Calculated properties

formula; functional; remark; hole barrier [eV]
a-ZrO₂/crystalline Ni interface, interfacial oxygen 4.5 nm⁻²; r2SCAN with HSE06 band edges; "a learned potential made the glass; doubtful"; 2.583
a-Ca₂Y₂O₅/GaN interface; r2SCAN with hybrid band edges; a learned potential made the glass; 0.652
a-ZrO₂/largely disordered V₃La interface, interfacial oxygen 2 nm⁻²; r2SCAN with HSE06 band edges; "a learned potential made the glass; doubtful"; 4.375
a-B₂Ca₂O₅/4H-SiC interface; r2SCAN with hybrid band edges; a learned potential made the glass; 3.143